DFT results

Task: estimate the PET-MAD-S 1.6 (machine-learned potential) result for Al4As3P (#215).
Answer: conventional cell volume 178.5 Å³ and number of formula units Z 1

Q: What does PBEsol give for SrAl2ZrO6 (#155)?
A: The volume of the conventional unit cell (hexagonal axes) is 307.1 Å³ and the number of formula units Z is 3.

Task: estimate the PBEsol result for La4CuAg2In (#166).
Answer: cell volume V (hexagonal axes, Z = 3) 629.2 Å³

Q: What does r2SCAN give for Nb2IrAl3 (#194)?
A: The conventional cell volume (12 atoms) is 185.4 Å³.

Q: What does r2SCAN+rVV10 give for TlSe-type thallium indium sulfide?
A: The unit cell volume is 404.6 Å³ and the number of formula units Z is 4.

Task: estimate the r2SCAN result for Pt2BiSbSe2 (#6).
Answer: volume of the conventional unit cell (6 atoms) 139.4 Å³

Q: What does HSE06 give for ZrP2O7 (zirconium diphosphate) (#58)?
A: The unit cell volume (Z = 2) is 312.0 Å³ and the volume per atom is 15.60 Å³.

Q: What does r2SCAN give for IrZnB (P4/nmm)?
A: The volume of the conventional unit cell (Z = 2) is 69.00 Å³.